## Ta9FeCoS6 (space group P-6)
r2SCAN results
remark: doubtful
volume of the conventional unit cell: 303.4 Å³
number of formula units Z: 1

## tetragonal CuRuTi₂ (space group P4mm)
PBE results
volume of the conventional unit cell: 58.61 Å³
number of atoms in the cell: 4

## monoclinic ZrHf₄S₅Se₅ (space group Cm)
HSE06+D3 results
volume of the conventional unit cell: 727.6 Å³
number of formula units Z: 2

## strontiofluorite (strontium fluoride)
PET-OMAD-S (machine-learned potential) results
volume of the conventional unit cell (12 atoms): 190.8 Å³

## lanthanum tantalum oxynitride perovskite (space group Imma)
r2SCAN results
volume of the conventional unit cell: 263.6 Å³
number of atoms in the cell: 20

## monoclinic Sc₃Y₃AsS₅ (space group Cm)
r2SCAN results
volume of the conventional unit cell: 479.8 Å³
number of formula units Z: 2

## rhombohedral PuThS₂ (space group R3̄m)
r2SCAN results
volume of the conventional unit cell (hexagonal axes): 274.7 Å³
number of atoms in the cell: 12

## monoclinic Al₅Ag₃ (space group Cm)
EAM (force field) results
volume of the conventional unit cell: 266.7 Å³
number of formula units Z: 2